defect chalcopyrite ZnIn$_{2}$Te$_{4}$ / DFT (LDA) / unit cell volume: 442.3 Å³ / number of formula units Z: 2 / volume per atom: 31.59 Å³
VAlO$_{3}$ (space group R$\bar{3}$, No. 148) / PBE+U / unit cell volume (hexagonal axes, 30 atoms): 292.2 Å³ / volume per atom: 9.740 Å³
PbSi$_{3}$O$_{8}$ (space group P2/m, No. 10) / PET-OMat-S (machine-learned potential) / unit cell volume (Z = 1): 113.9 Å³
K2SnTe2 (space group Cmc21) / r²SCAN+rVV10 / unit cell volume (Z = 4): 760.8 Å³ / volume per atom: 38.04 Å³
Cs$_{3}$Rb$_{2}$AuSbAs (space group R3m, No. 160) / DFT-HSE06 / unit cell volume (hexagonal axes, 24 atoms): 993.9 Å³
Sr$_{2}$LiAuIn$_{4}$ (space group Amm2, No. 38) / HISS / unit cell volume (Z = 2): 416.6 Å³
SOCl$_{2}$ (space group P2$_{1}$/m, No. 11) / r²SCAN+D3(BJ)-ATM / unit cell volume: 196.2 Å³ / number of atoms in the cell: 8 / volume per atom: 24.52 Å³
Mg2ZrIn (space group P4/mmm) / DFT-HSE06 / unit cell volume (4 atoms): 85.54 Å³ / volume per atom: 21.39 Å³
ZnO / r²SCAN+D3(BJ) / unit cell volume: 46.62 Å³ / number of atoms in the cell: 4
BaPbHf$_{2}$O$_{6}$ (space group P4/mmm, No. 123) / DFT-PBEsol / unit cell volume (10 atoms): 141.7 Å³
ZrTiAsP (space group P63mc) / DFT-r2SCAN / unit cell volume: 142.7 Å³ / number of formula units Z: 2
CrB-type LaGa / PET-OMat-S (machine-learned potential) / unit cell volume: 224.4 Å³ / number of atoms in the cell: 8
GeBi2S2Te2 (space group Imm2) / DFT-r2SCAN / unit cell volume (Z = 2): 461.2 Å³
Ga$_{2}$AlBN$_{4}$ (space group P$\bar{4}$2m, No. 111) / DFT (LDA) / unit cell volume (8 atoms): 76.44 Å³ / volume per atom: 9.555 Å³
In$_{4}$NSb$_{3}$ (space group I222, No. 23) / PET-OMat-S (machine-learned potential) / unit cell volume: 400.4 Å³ / number of formula units Z: 2
Sr$_{2}$Cu$_{3}$InGa$_{4}$ (space group P$\bar{4}$m2, No. 115) / DFT-r2SCAN / unit cell volume: 199.1 Å³ / number of formula units Z: 1